Computed values

Calculations on LuAuO [P4/nmm, no. 129] with GGA-PBEsol yield a C44 of 19.37 GPa, a Poisson's ratio (Voigt–Reuss–Hill average) of 0.351, a speed of sound (longitudinal, polycrystalline) of 3.370 km s⁻¹, a shear sound speed (polycrystalline) of 1.616 km s⁻¹ and a θD from elastic constants of 212.7 K.
With optB86b-vdW, we obtain for A15 V₃Ge an electronic DOS in a window of about ±0.2 eV centered on the Fermi energy of 1.582 states/eV per atom.
With r2SCAN+rVV10, we obtain for CuF2·2H2O [C2/m] an effective mass of electrons of 25.00 m0.
With r²SCAN, we obtain for Ir₂In₂B [Immm, no. 71] (remark: metallic, and in good metals electrons carry most of the heat) a ratio of bulk modulus to shear modulus of 2.38, a longitudinal sound velocity of 4.44 km s⁻¹, a shear sound velocity of 2.30 km s⁻¹, an average speed of sound of 2.58 km s⁻¹, a Debye temperature TD of 305 K and a minimum lattice thermal conductivity κ_min of 0.79 W/m·K.
Calculations on C on Al's site next to Y on Al's site in α-Al2O3 [R-3c] with HSE (remark: the host may rearrange around C_Al–Y_Al(+3)) yield a binding energy of the complex (positive means attraction) for (C_Al–Y_Al)[+3] formed from C_Al[+2] + Y_Al[+1] of 0.48 eV.
Calculations on BaRh2Ge4S6 [Pbca] (at 300 K) with r²SCAN yield a frequency at which the normalised accumulated lattice thermal conductivity for 100 nm crystallites reaches 50% of 62 cm^-1 and a frequency at which the normalised accumulated lattice thermal conductivity for 100 nm crystallites reaches 90% of 121 cm^-1.
Calculations on Ba2LaCoO6 [Fm-3m] (-1% biaxial strain in the (001) plane) with r2SCAN+SOC yield a net magnetization of 0.2 μ_B/atom.
With r²SCAN, we obtain for a single indium impurity atom in Sr₂RhO₄ [I4/mmm, no. 139] (remark: it replaces Rh; with a chemical potential of -1.28 eV for the replaced atom) a solution energy E_sol (elemental solute reference) of -2.92 eV.